Calculated properties

With r2SCAN, we obtain for Hf2TaRh5 (Pbam) an interband part of Im ε(ω) at a photon energy of 0.5 eV of 66, an interband part of Im ε(ω) at a photon energy of 0.75 eV of 56, an interband part of Im ε(ω) at a photon energy of 1 eV of 38, an interband part of Im ε(ω) at a photon energy of 1.25 eV of 31, an interband part of Im ε(ω) at a photon energy of 1.5 eV of 26 and an interband part of Im ε(ω) at a photon energy of 2 eV of 23. Calculations on LaMnInSe3 (Pnma) with r2SCAN+rVV10 shifted to the HSE06 gap yield a theoretical E_onset − Eg of 0.26 eV, a direct absorption onset at α = 10 μm⁻¹ of 2.31 eV, an α_dir(589 nm) of 1.1 per μm and a theoretical maximum power conversion efficiency of a 0.5 μm thick solar cell from direct absorption of 18.0 %. Calculations on RbMgSbI6 (P312) (under 8 GPa pressure) with BEEF-vdW (remark: without LO-TO splitting) yield a maximum zone-center phonon frequency (no LO-TO splitting) of 279 1/cm. With HSE06+SOC, we obtain for HgGaSbTe (R3m) an intrinsic Seebeck coefficient at 300 K of -61 μV/K, an intrinsic Seebeck coefficient at 600 K of -65 μV/K and an intrinsic Seebeck coefficient at 900 K of -68 μV/K. With r2SCAN, we obtain for RbSc5Te8 (C2/m) a density of 4.91 g cm⁻³, an E_hull (compound itself excluded from the hull) of -7 meV per atom and an atomization energy per atom of 4.26 eV/atom. With r2SCAN, we obtain for In2AsSe (P4/mmm) an As-site Vzz of 3.66 ×10²¹ V/m², an As-site field-gradient asymmetry parameter of 0.00, a modulus of the arsenic nuclear quadrupole coupling e²Qq/h of 27.5 MHz, a highest nuclear quadrupole resonance frequency of arsenic of 13.8 MHz, a Se-site Vzz of -1.96 ×10²¹ V/m² and a Se-site field-gradient asymmetry parameter of 0.00. Calculations on Lu3TlC (Pm-3m) (constrained to the La3TlC lattice) with PBEsol yield a frequency of the lowest Γ-point optical mode (negative values denote imaginary frequencies) of 34.35 1/cm. With r2SCAN, we obtain for CaMgB2O5 (P21/c) a ΔEf of -3.0 eV/atom. Calculations on Sr2CoH5 (I4mm) (constrained to the Sr2IrH5 lattice) with PBEsol+DMFT yield a long-time d-shell moment in the paramagnet (maximum over sites) of 0.136 μ_B and a maximum instantaneous local moment of a d shell of 1.228 μ_B. Calculations on Mo3Si4 (I4/mmm) with r2SCAN (remark: −0.61 eV on another face) yield a hydrogen adsorption energy calculated with the r²SCAN functional of -0.34 eV. Calculations on a statistically disordered mixed crystal of TaxNb1−xSi2 (x = 0.5) (P6222) with r2SCAN yield a mixing energy of -1.0 meV per atom, a ΔH_mix/[x(1 − x)] of -0.012 eV per shared site, a density of 7.38 g cm⁻³ and a relative volume of mixing ΔV_mix/V_Vegard of 0.0 %. Calculations on CaLaGa3OS6 (P21) with r2SCAN+rVV10 yield a volume per atom of 22 Å³/atom. Calculations on a pair made of W incorporated on the Hf sublattice and S incorporated on the O sublattice (W_Hf–S_O) in monoclinic HfO2 (P21/c) with HSE06 (remark: S_O–W_Hf(+6) may not be converged; the host may rearrange around S_O–W_Hf(+6); a level of S_O–W_Hf may be missing) yield a metastable ε(7+/6+) − Ev of 0.04 eV, a metastable Ec − ε(7+/6+) of 5.65 eV, a metastable ε(6+/5+) − Ev of 1.74 eV and a metastable Ec − ε(6+/5+) of 3.94 eV. With r2SCAN, we obtain for Yb2Ni12P7 (P-6) a shortest Ni–P bond length of 2.14 Å and a shortest Yb–P bond length of 2.82 Å. Calculations on Rb2LiPS4 (P-1) with HSE06 yield a theoretical smallest direct band-gap energy Eg,dir of 4.07 eV and a bandgap calculated with spin–orbit coupling (SOC) of 4.07 eV. Calculations on HfSn2 (P6222) with PBEsol+SOC yield a plasma frequency along the a axis of 4.6 eV and a Drude plasma energy ħω_p in the c direction of 4.2 eV. Calculations on the 121Sb nuclear gamma resonance (NGR) spectrum of Ca3Au2Sb (P-3m1) with r2SCAN yield a δIS (Sb, rel. to InSb) of 0.84 mm/s, an eQV_zz(Sb) of -1.88 mm/s, a Sb-site Vzz of 4.28 ×10²¹ V/m² and a Sb-site field-gradient asymmetry parameter of 0.00. Calculations on Ba8SrMg4H (I4/m) with r2SCAN yield a convex hull distance ΔE_hull of 46 meV per atom, an atomization energy per atom of 2.02 eV/atom and a density of 3.37 g cm⁻³. Calculations on FeHP2O7 (P21/c) with r2SCAN+U shifted to the HSE06 gap yield a direct absorption onset at α = 1 μm⁻¹ of 4.07 eV, a theoretical E_onset − Eg of 0.00 eV, a direct absorption onset at α = 10 μm⁻¹ of 4.32 eV, an α_dir(589 nm) of 0.00 per μm and a theoretical maximum power conversion efficiency of a 0.5 μm thick solar cell from direct absorption of 0.0 %. With r2SCAN, we obtain for NbCuZn (P21/m) a shortest Cu–Zn bond length of 2.54 Å and a dNN(Nb–Nb) of 2.71 Å. With LDA, we obtain for Fe4Ni3 (R3m) a net spin moment of 1.7 μB/atom. Calculations on F-43m AlAs(110) on I-42d ZnSnP2(110), fit 4 with HSE06 (remark: this method missed its lab check) yield a valence band lineup (AlAs measured from ZnSnP2) of -0.17 eV and a conduction band lineup (AlAs measured from ZnSnP2) of 0.09 eV. Calculations on Ti47NiBeGe47 (Pm) with r2SCAN yield a density of 6.26 g cm⁻³, an E_hull (compound itself excluded from the hull) of 60 meV per atom, an atomization energy per atom of 4.88 eV/atom and an electronic density of states at the Fermi level N(EF) of 0.38 per eV per atom. With r2SCAN, we obtain for YIr2Si (I41/amd) an ωp of 2.51 eV, an rms electron group velocity at EF of 3.64 ×10⁵ m/s, a ρλ of 29.5 ×10⁻¹⁶ Ω m², a minimum plasma frequency of 2.13 eV, a ħω_p (max) of 2.68 eV and a ρ0λ along the best axis of 26.3 ×10⁻¹⁶ Ω m².